First-principles data

WC run on MoK2Cl4Br2 (C2/m, no. 12) (remark: another spin order may be lower) finished: total magnetic moment = 2.00 μB per formula unit
r²SCAN run on Cu4Pt8Y (I4/mmm, no. 139) finished: total magnetic moment = 0.00 μB per formula unit
PBEsol+SOC run on BaMn2Ge2 (I4/mmm) (remark: other calculations of this phase find no net moment) finished: total magnetic moment = 4.25 μB per formula unit
r²SCAN run on TiHfCa2O6 (P21/m, no. 11) finished: total magnetic moment = 0.00 μB per formula unit
optPBE-vdW run on NiCo4Ru2 (R3m, no. 160) (remark: another spin order may be lower) finished: total magnetic moment = 5.77 μB per formula unit
r²SCAN run on CaY4Si3O13 (P63) finished: total magnetic moment = 0.00 μB per formula unit
r2SCAN+rVV10 run on In2KSb2 (P63/mmc, no. 194) finished: total magnetic moment = 0.00 μB per formula unit
r²SCAN run on TiPdF8 (Imm2, no. 44) finished: total magnetic moment = 0.00 μB per formula unit
r2SCAN+rVV10 run on orthorhombic copper zinc germanium sulfide finished: total magnetic moment = 0.00 μB per formula unit
r²SCAN run on YNaCs2H3F3 (R-3m, no. 166) finished: total magnetic moment = 0.00 μB per formula unit
r2SCAN+rVV10 run on IrNiGe2 (P21/c, no. 14) finished: total magnetic moment = 0.00 μB per formula unit
r2SCAN+rVV10 run on Fe3Bi2Na2F17 (P-1, no. 2) finished: total magnetic moment = 0.00 μB per formula unit
vdW-DF-cx run on Co2CuSn (Amm2) (remark: another spin order may be lower) finished: total magnetic moment = 1.07 μB per formula unit
r²SCAN run on L12 Ir3Ta finished: total magnetic moment = 0.00 μB per formula unit
r²SCAN run on Hg3ZnTeS3 (R3m) finished: total magnetic moment = 0.00 μB per formula unit
r²SCAN run on V2TiC3 (C2/m, no. 12) finished: total magnetic moment = 0.00 μB per formula unit
r²SCAN run on HfZrB4 (Pmmm) finished: total magnetic moment = 0.00 μB per formula unit
r2SCAN+rVV10 run on Ni2Cd (Pnma, no. 62) finished: total magnetic moment = 0.41 μB per formula unit
r²SCAN run on AlGaZrGe (I-4m2, no. 119) finished: total magnetic moment = 0.00 μB per formula unit
r2SCAN+rVV10 run on Li2SbTe9 (P-3m1, no. 164) finished: total magnetic moment = 0.00 μB per formula unit
r²SCAN run on L12 Pd3V (remark: not the ground state; doubtful) finished: total magnetic moment = 1.37 μB per formula unit
vdW-DF2 run on V4SeTe7 (P3m1) (remark: another spin order may be lower) finished: total magnetic moment = 4.24 μB per formula unit
r²SCAN run on Pb3AsSe2 (P-3m1, no. 164) finished: total magnetic moment = 0.00 μB per formula unit
r2SCAN+rVV10 run on GaCo8Ca4KGe7 (I4mm, no. 107) (remark: the magnetic order is undecided) finished: total magnetic moment = 0.00 μB per formula unit
r²SCAN run on NiRhAl4 (Pmn21) finished: total magnetic moment = 0.00 μB per formula unit
r2SCAN+rVV10 run on LaO3 (Pmmn, no. 59) (remark: the magnetic order is undecided) finished: total magnetic moment = 1.0 μB per formula unit
HSE06 run on Al2Co3Si3O12 garnet (remark: in its own antiferromagnetic order) finished: total magnetic moment = 0.00 μB per formula unit
r²SCAN run on VLi2K3F9 (Amm2, no. 38) (remark: another spin order may be lower) finished: total magnetic moment = 1.01 μB per formula unit
r2SCAN+rVV10 run on MoVSe4 (P-6m2, no. 187) finished: total magnetic moment = 0.99 μB per formula unit
r2SCAN+U run on Ni3V2O8 (Cmce) (remark: the magnetic order is undecided) finished: total magnetic moment = 2.00 μB per formula unit
HSEsol run on CsLiHgCl4 (P2) finished: total magnetic moment = 0.00 μB per formula unit
r²SCAN run on Pt6PdCo5 (Cmmm, no. 65) finished: total magnetic moment = 13.11 μB per formula unit